* orthorhombic Zn2Ni (Cmcm, no. 63): r²SCAN conventional cell volume (12 atoms) 146.6 Å³